{"formula": "PtAuAg2", "sg": "#25", "case": "Ag-site Ni (Ni_Ag) (next to 6 Ag, 4 Au and 2 Pt), 1 in 16", "xc": "DFT-HSE06", "density of states within about 0.4 eV of the Fermi level [states/eV per atom]": 0.305}
{"formula": "GaPSe2S2", "sg": "C2", "xc": "HSE06+D3", "net moment [μB/atom]": 0.0}
{"formula": "Nb2CS MAX phase", "sg": "#194", "case": "(10-10) surface plane, outermost layer S (out of Nb2S), subsurface 2 Nb (out of Nb2S) and 2 C", "xc": "DFT-r2SCAN", "tensile surface stress averaged over directions [N/m]": 2.3}
{"formula": "Sc3Cu2Zn7", "sg": "#166", "xc": "DFT-r2SCAN", "states at the Fermi level per eV per atom of its element (Sc 3d)": 1.45, "states at the Fermi level per eV per atom of its element (Cu 3d)": 0.097, "states at the Fermi level per eV per atom of its element (Zn 3d)": 0.014}